Simulation summary

Q: What does DFT-r2SCAN give for Zn$_3$Al (No. 47)?
A: The stiffness matrix element C$_{44}$ is 4.0 GPa, the stiffness matrix element C$_{55}$ is 53.3 GPa and the stiffness matrix element C$_{66}$ is 1.5 GPa.

Q: What does DFT-r2SCAN give for RhPtGa (No. 62)?
A: The stiffness matrix element C$_{11}$ is 284 GPa, the stiffness matrix element C$_{12}$ is 171 GPa, the stiffness matrix element C$_{13}$ is 161 GPa, the stiffness matrix element C$_{22}$ is 321 GPa, the stiffness matrix element C$_{23}$ is 197 GPa and the stiffness matrix element C$_{33}$ is 331 GPa.

Task: estimate the DFT-r2SCAN result for La$_2$Ru$_2$Cu (No. 71) (remark: elastically unstable).
Answer: stiffness matrix element C$_{44}$ -9.3 GPa, stiffness matrix element C$_{55}$ 22.5 GPa and stiffness matrix element C$_{66}$ 29.3 GPa

Q: What does DFT-r2SCAN give for Ca3RhGa3 (C2/m)?
A: The stiffness matrix element C$_{46}$ is -0.3 GPa.